Cu2MoSe4 (I-42m) by r2SCAN+rVV10 => unit cell volume 324.8 Å³, number of atoms in the cell 14, volume per atom 23.20 Å³
Cd6S3TeSe2 (P31m) by PET-OMat-S (machine-learned potential) => unit cell volume (Z = 1) 347.6 Å³
Ni6InGa (P4/mmm) by SevenNet-l3i5 (machine-learned potential) => unit cell volume (8 atoms) 97.67 Å³, volume per atom 12.21 Å³
SnSi7 (Cm) by hybrid DFT (HSE06) => unit cell volume (16 atoms) 346.6 Å³
GeSi7 (R-3m) by r2SCAN+rVV10 => unit cell volume (hexagonal axes) 974.9 Å³, number of formula units Z 6
TiTaMn2 (Fm-3m) by DFT (r2SCAN) => unit cell volume 218.1 Å³, number of formula units Z 4
AlTaO4 (I41md) by DFT (r2SCAN) => unit cell volume (Z = 4) 247.8 Å³
Co2NiSi (Cmcm) by DFT (r2SCAN) => unit cell volume 170.1 Å³, number of formula units Z 4, volume per atom 10.63 Å³
NdMnNiGe2 (I-4m2) by DFT (r2SCAN) => unit cell volume (Z = 2) 177.3 Å³
Fe2ZnSi (P4/mmm) by DFT (PBEsol) => unit cell volume 43.87 Å³, number of atoms in the cell 4
Cs2RbWO3F3 (R3) by DFT (r2SCAN) (remark: doubtful: the cells may differ in a second way, such as a distortion that only some of them made, so their differences needn't come from the stated change) => unit cell volume (hexagonal axes, Z = 3) 603.7 Å³, volume per atom 20.12 Å³
CdHgSeS (Cc) by DFT (r2SCAN) => unit cell volume (16 atoms) 438.2 Å³
Hf3ZrO8 (P-4m2) by SevenNet-0 (machine-learned potential) => unit cell volume 136.6 Å³, number of atoms in the cell 12
Zr3Ta2Si3 (P63/mcm) by revTPSS => unit cell volume 280.6 Å³, number of formula units Z 2
NiAs-type SnCu by PET-MAD-S 1.6 (machine-learned potential) => unit cell volume 74.73 Å³, number of formula units Z 2, volume per atom 18.68 Å³
In3Ga (Fm-3m) by DFT (r2SCAN) => unit cell volume 393.3 Å³, number of atoms in the cell 16, volume per atom 24.58 Å³
CrRuBr6 (P2/m) by r2SCAN+U+rVV10 => unit cell volume (Z = 2) 425.0 Å³
Ti4VIn3 (I4/mmm) by DFT (r2SCAN) => unit cell volume (Z = 2) 286.1 Å³, volume per atom 17.88 Å³
CaCdOS (P63mc) by hybrid DFT (HSE06) => unit cell volume (8 atoms) 157.0 Å³
V3Co4Ge2Si2 (Immm) by DFT (PBEsol) => unit cell volume 268.5 Å³, number of formula units Z 2
LaNiAg2 (Cmcm) by DFT (r2SCAN) => unit cell volume 320.2 Å³, number of formula units Z 4, volume per atom 20.01 Å³
Ba3SiO5 (I4/mcm) by rigid-ion Morse (force field) => unit cell volume (36 atoms) 611.5 Å³
chernovite (YAsO4) by DFT (r2SCAN) => unit cell volume 314.9 Å³, number of atoms in the cell 24
ScGaAl2N4 (P3m1) by DFT (PBEsol) => unit cell volume 92.81 Å³, number of atoms in the cell 8
AgZn (P-6m2) by DFT-LDA => unit cell volume 29.45 Å³, number of formula units Z 1, volume per atom 14.72 Å³
La2Pt3Sb (Fmmm) by DFT (r2SCAN) => unit cell volume 1168 Å³, number of formula units Z 8
La6MoO12 (R-3) by DFT (r2SCAN) => unit cell volume (hexagonal axes) 912.0 Å³, number of formula units Z 3
Rh4BeSi2 (Pnma) by DFT (r2SCAN) => unit cell volume (Z = 4) 358.7 Å³
SrMgF4 (Cmc21) by hybrid DFT (HSE06) => unit cell volume (24 atoms) 324.2 Å³, volume per atom 13.51 Å³
HfPd5 (F-43m) by SevenNet-0 (machine-learned potential) => unit cell volume (Z = 4) 396.4 Å³
LiHfPtAl (F-43m) by DFT (r2SCAN) => unit cell volume (16 atoms) 247.6 Å³
ScZrRuFe (F-43m) by AM05 => unit cell volume 249.9 Å³, number of atoms in the cell 16, volume per atom 15.62 Å³